According to r2SCAN+rVV10 with HSE06 band edges, F-43m BeTe(100) on I4/mmm Ba2ZrS4(001) has an E$_v$(BeTe) - E$_v$(Ba$_2$ZrS$_4$) of 1.89 eV and an E$_c$(BeTe) - E$_c$(Ba$_2$ZrS$_4$) of 2.91 eV.

According to r2SCAN+rVV10 with dielectric-dependent hybrid r2SCAN band edges, the cubic InAs(110)/tetragonal AgInSe$_2$(110) heterojunction (remark: not checked against measurements) has an E$_v$(InAs) - E$_v$(AgInSe$_2$) of 0.54 eV and an E$_c$(InAs) - E$_c$(AgInSe$_2$) of -0.21 eV.

According to r2SCAN+rVV10 with HSE06 band edges, the cubic MgAl$_2$O$_4$(110)/orthorhombic BaTiO$_3$(010) heterojunction, fit 2 has an E$_v$(MgAl$_2$O$_4$) - E$_v$(BaTiO$_3$) of -0.553 eV and an E$_c$(MgAl$_2$O$_4$) - E$_c$(BaTiO$_3$) of 3.20 eV.

According to r2SCAN+rVV10 with HSE06 band edges, the orthorhombic SiS$_2$(100)/hexagonal BaTiSi$_3$O$_9$(11$\bar{2}$0) heterojunction has an E$_v$(SiS$_2$) - E$_v$(BaTiSi$_3$O$_9$) of 1.21 eV and an E$_c$(SiS$_2$) - E$_c$(BaTiSi$_3$O$_9$) of 0.0176 eV.

At the r2SCAN+rVV10 with HSE06 band edges level, the rhombohedral ZnGeO$_3$(0001)/trigonal Ge$_2$Sb$_2$Te$_5$(0001) heterojunction shows an E$_v$(ZnGeO$_3$) - E$_v$(Ge$_2$Sb$_2$Te$_5$) of -2.17 eV and an E$_c$(ZnGeO$_3$) - E$_c$(Ge$_2$Sb$_2$Te$_5$) of 1.96 eV.

At the r2SCAN+rVV10 with HSE06 band edges level, P-4m2 CdZnTe2(100) [zincblende (110)] on P-3m1 BaMg2P2(10-11) shows an E$_v$(CdZnTe$_2$) - E$_v$(BaMg$_2$P$_2$) of 0.608 eV and an E$_c$(CdZnTe$_2$) - E$_c$(BaMg$_2$P$_2$) of 0.381 eV.

According to r2SCAN+rVV10 with HSE06 band edges, the cubic KF(100)/rhombohedral RbHoSe$_2$(10$\bar{1}$4) heterojunction (remark: 4f levels left out) has an E$_v$(KF) - E$_v$(RbHoSe$_2$) of -4.58 eV and an E$_c$(KF) - E$_c$(RbHoSe$_2$) of 1.25 eV.

At the r2SCAN+rVV10 with HSE06 band edges level, the trigonal SrMg$_2$As$_2$(10$\bar{1}$1)/cubic BN(110) heterojunction shows an E$_v$(SrMg$_2$As$_2$) - E$_v$(BN) of 3.28 eV and an E$_c$(SrMg$_2$As$_2$) - E$_c$(BN) of -0.65 eV.

According to r2SCAN+rVV10 with HSE06 band edges, the cubic NaI(110)/tetragonal ZnSnSb$_2$(110) heterojunction, fit 2 has an E$_v$(NaI) - E$_v$(ZnSnSb$_2$) of -2.44 eV and an E$_c$(NaI) - E$_c$(ZnSnSb$_2$) of 1.66 eV.

According to r2SCAN+rVV10 with HSE06 band edges, the rhombohedral NaInS$_2$(10$\bar{1}$4)/orthorhombic Ba$_2$ZnBi$_2$(011) heterojunction has an E$_v$(NaInS$_2$) - E$_v$(Ba$_2$ZnBi$_2$) of -3.08 eV and an E$_c$(NaInS$_2$) - E$_c$(Ba$_2$ZnBi$_2$) of -0.307 eV.

At the r2SCAN+rVV10 with HSE06 band edges level, the cubic Mg$_2$Si(110)/tetragonal YPO$_4$(100) heterojunction shows an E$_v$(Mg$_2$Si) - E$_v$(YPO$_4$) of 4.76 eV and an E$_c$(Mg$_2$Si) - E$_c$(YPO$_4$) of -2.57 eV.

At the r2SCAN+rVV10 with HSE06 band edges level, P-4m2 AlInAs2(112) [zincblende (110)] on P21/c Pb2O3(10-1) shows an E$_v$(AlInAs$_2$) - E$_v$(Pb$_2$O$_3$) of 1.29 eV and an E$_c$(AlInAs$_2$) - E$_c$(Pb$_2$O$_3$) of 0.70 eV.

At the r2SCAN+rVV10 with HSE06 band edges level, the tetragonal AlGaAs$_2$(112) [zincblende (110)]/tetragonal AgInS$_2$(110) heterojunction, fit 2 (remark: not checked against measurements) shows an E$_v$(AlGaAs$_2$) - E$_v$(AgInS$_2$) of 0.69 eV and an E$_c$(AlGaAs$_2$) - E$_c$(AgInS$_2$) of 0.99 eV.

According to r2SCAN+rVV10 with HSE06 band edges, the hexagonal LiNbO$_2$(0001)/monoclinic Ta$_2$O$_5$(100) heterojunction has an E$_v$(LiNbO$_2$) - E$_v$(Ta$_2$O$_5$) of 4.87 eV and an E$_c$(LiNbO$_2$) - E$_c$(Ta$_2$O$_5$) of 2.54 eV.

According to r2SCAN+rVV10 with HSE06 band edges, the trigonal MgBr$_2$(0001)/cubic K$_2$Pt(111) heterojunction has an E$_v$(MgBr$_2$) - E$_v$(K$_2$Pt) of -4.70 eV and an E$_c$(MgBr$_2$) - E$_c$(K$_2$Pt) of -1.07 eV.

At the r2SCAN+rVV10 with HSE06 band edges level, the trigonal La$_2$O$_3$(0001)/monoclinic BiVO$_4$(11$\bar{1}$) heterojunction shows an E$_v$(La$_2$O$_3$) - E$_v$(BiVO$_4$) of -0.0611 eV and an E$_c$(La$_2$O$_3$) - E$_c$(BiVO$_4$) of 2.07 eV.

According to r2SCAN+rVV10, I-42d CuAlTe2(103) on I-42d AgAlSe2(103), fit 3 (remark: not checked against measurements) has an E$_v$(CuAlTe$_2$) - E$_v$(AgAlSe$_2$) of 1.08 eV and an E$_c$(CuAlTe$_2$) - E$_c$(AgAlSe$_2$) of 0.87 eV.

According to r2SCAN+rVV10 with HSE06 band edges, the tetragonal CuInS$_2$(110)/tetragonal ZnSiAs$_2$(110) heterojunction (remark: not checked against measurements) has an E$_v$(CuInS$_2$) - E$_v$(ZnSiAs$_2$) of -0.51 eV and an E$_c$(CuInS$_2$) - E$_c$(ZnSiAs$_2$) of -1.02 eV.

At the r2SCAN+rVV10 with HSE06 band edges level, the hexagonal GaN(10$\bar{1}$0)/tetragonal GdVO$_4$(110) heterojunction (remark: 4f levels left out) shows an E$_v$(GaN) - E$_v$(GdVO$_4$) of 1.41 eV and an E$_c$(GaN) - E$_c$(GdVO$_4$) of 0.15 eV.

At the r2SCAN+rVV10 with HSE06 band edges level, the cubic Pr$_2$O$_3$(100)/rhombohedral La$_4$Ti$_3$O$_{12}$(10$\bar{1}$4) heterojunction (remark: 4f levels left out) shows an E$_v$(Pr$_2$O$_3$) - E$_v$(La$_4$Ti$_3$O$_{12}$) of 0.25 eV and an E$_c$(Pr$_2$O$_3$) - E$_c$(La$_4$Ti$_3$O$_{12}$) of 0.80 eV.

According to r2SCAN+rVV10 with dielectric-dependent hybrid r2SCAN band edges, the tetragonal MgGeP$_2$(101)/tetragonal AgAlSe$_2$(101) heterojunction, fit 4 (remark: this method missed its lab check) has an E$_v$(MgGeP$_2$) - E$_v$(AgAlSe$_2$) of 0.19 eV and an E$_c$(MgGeP$_2$) - E$_c$(AgAlSe$_2$) of -0.33 eV.

At the r2SCAN+rVV10 with HSE06 band edges level, the trigonal Er$_2$O$_2$Se(01$\bar{1}$1)/cubic BN(110) heterojunction (remark: 4f levels left out) shows an E$_v$(Er$_2$O$_2$Se) - E$_v$(BN) of 1.52 eV and an E$_c$(Er$_2$O$_2$Se) - E$_c$(BN) of -1.29 eV.

At the r2SCAN+rVV10 with HSE06 band edges level, the cubic PbSe(100)/hexagonal MoTe$_2$(0001) heterojunction shows an E$_v$(PbSe) - E$_v$(MoTe$_2$) of 0.606 eV.

At the r2SCAN+rVV10 with HSE06 band edges level, the hexagonal AgCoO$_2$(10$\bar{1}$0)/cubic VFeSb(110) heterojunction shows an E$_v$(AgCoO$_2$) - E$_v$(VFeSb) of -0.804 eV and an E$_c$(AgCoO$_2$) - E$_c$(VFeSb) of 0.547 eV.